CsLi6BiO6 (R-3m); DFT (r2SCAN); electron band mass: 0.51 m_e
YOBr (P4/nmm); optB88-vdW; electron band mass: 0.69 m_e
C4H12Cl4FeN (Pma2); r²SCAN+rVV10; electron band mass: 21.00 m_e
NaLiInGaS4 (C2); DFT (PBEsol); electron band mass: 0.30 m_e
Rb2SrZrSe4 (P2/m); r²SCAN+rVV10; electron band mass: 0.68 m_e
TlLuS2 (R-3m); DFT (r2SCAN); electron band mass: 0.80 m_e
CaAu2F8 (I422); DFT (r2SCAN); electron band mass: 2.50 m_e
double perovskite Ba2HoRuO6; DFT (r2SCAN); electron band mass: 0.86 m_e
PbIn2SnO6 (R-3), at 3 GPa; DFT (r2SCAN); electron band mass: 0.31 m_e
Cs5RbZnFeO5 (Cm); r²SCAN+U; electron band mass: 0.45 m_e
SrZnPoO5 (C2/c); DFT (r2SCAN); electron band mass: 0.38 m_e
FrKMnBr4 (P21/m); r²SCAN+U+rVV10; electron band mass: 0.40 m_e
ZnGe2Cl6 (C2/c); r²SCAN+rVV10; electron band mass: 0.86 m_e
CaF2 (Fm-3m); DFT (r2SCAN); electron band mass: 0.56 m_e
PtS6Br2 (P-1); r²SCAN+rVV10; electron band mass: 1.20 m_e
AgAlSe2O8 (C2/m), at a pressure of 4 GPa; TPSS; electron band mass: 0.45 m_e
SrHf2F10 (C2/c); DFT (r2SCAN); electron band mass: 3.80 m_e
BaLaAgS3 (C2/m); r²SCAN+rVV10; electron band mass: 0.50 m_e
La3CuAl2O9 (P-3m1); DFT (r2SCAN); electron band mass: 2.20 m_e
Na3Ca3AlSb4 (P63mc); r²SCAN+rVV10; electron band mass: 0.46 m_e
GeH3BCl5PSi (P21/m), at 1 GPa; HSE06+D3(BJ); electron band mass: 1.74 m_e
Sr6Te3Se2S (C2/m); r²SCAN+rVV10; electron band mass: 0.38 m_e
BeCd2Te2Se (Cm); DFT (r2SCAN); electron band mass: 0.14 m_e
AgPd2AuF8 (P-1); r²SCAN+rVV10; electron band mass: 18.00 m_e